First-principles data

We ran r²SCAN on MgV4S8 (P-1) and found that its cell volume (Z = 1) is 238.4 Å³. When CaAl4O7 (C2/c) is calculated with r2SCAN+D3, the unit cell volume is 590.9 Å³, the number of atoms in the cell is 48 and the volume per atom is 12.31 Å³. We ran r²SCAN on Mn6NiAlC2 (P4/mmm) (remark: doubtful) and found that its volume of the unit cell is 120.8 Å³ and its number of atoms in the cell is 10. When Ta4WMo3N8 (C2/m) is calculated with PBEsol, the unit cell volume (32 atoms) is 327.4 Å³. We ran rev-vdW-DF2 on As2AlB3N6 (P3m1) and found that its conventional cell volume (12 atoms) is 129.6 Å³. We ran r²SCAN on Pt15IrSe16 (Fmmm) and found that its volume of the unit cell (128 atoms) is 2767 Å³. We ran SevenNet-l3i5 (machine-learned potential) on Ge3SiO8 (Cc) and found that its cell volume V is 444.4 Å³ and its number of formula units Z is 4. We ran r²SCAN on Ag (Fm-3m) and found that its volume of the conventional unit cell is 69.23 Å³, its number of atoms in the cell is 4 and its volume per atom is 17.31 Å³. When WFePt6 (P4/mmm) is calculated with HISS, the volume of the conventional unit cell (8 atoms) is 118.4 Å³ and the volume per atom is 14.79 Å³. We ran PET-OMAD-S (machine-learned potential) on Sc4C2STe (Amm2) and found that its unit cell volume (16 atoms) is 259.7 Å³. When MgTiN2 (R-3m) is calculated with HSE06, the cell volume (hexagonal axes) is 116.2 Å³ and the number of formula units Z is 3. When V4W5 (C2/m) is calculated with PET-OMat-S (machine-learned potential), the volume of the conventional unit cell is 268.2 Å³ and the number of formula units Z is 2. When MgCdBe2Te4 (I-4) is calculated with r²SCAN, the unit-cell volume is 447.4 Å³, the number of atoms in the cell is 16 and the volume per atom is 27.96 Å³. When Na2GeCl4 (Cmmm) is calculated with LDA, the conventional cell volume is 322.7 Å³, the number of atoms in the cell is 14 and the volume per atom is 23.05 Å³. When NbAu2 (P6/mmm) is calculated with revTPSS, the cell volume (Z = 1) is 50.64 Å³. We ran r2SCAN+rVV10 on Cs2CdSiSe4 (Pca21) and found that its volume of the unit cell (Z = 8) is 2071 Å³. We ran r²SCAN on GaAl6NAs6 (Cm) and found that its unit-cell volume is 575.0 Å³, its number of formula units Z is 2 and its volume per atom is 20.54 Å³. When Ga2Al2As3Bi (Cmm2) is calculated with r²SCAN, the unit-cell volume (Z = 2) is 398.5 Å³ and the volume per atom is 24.91 Å³. We ran SevenNet-0 (machine-learned potential) on TiCo2Al (P4/mmm) and found that its volume of the conventional unit cell (Z = 1) is 49.71 Å³. When In5Nb2S4 (P-3m1) is calculated with r²SCAN, the unit-cell volume (11 atoms) is 250.4 Å³ and the volume per atom is 22.76 Å³. When FeCoPd2Ni5 (Cm) is calculated with r²SCAN, the volume of the unit cell (18 atoms) is 212.1 Å³. We ran PBEsol on TiNi2Al (Fm-3m) and found that its unit cell volume (16 atoms) is 198.0 Å³. When FeIr3Ni3Ge (P4mm) is calculated with MACE-MPA-0 (machine-learned potential) (remark: not the ground state), the volume of the conventional unit cell (Z = 1) is 103.7 Å³. When ZrTaC2 (R-3m) is calculated with PBEsol, the unit cell volume (hexagonal axes, Z = 3) is 140.8 Å³.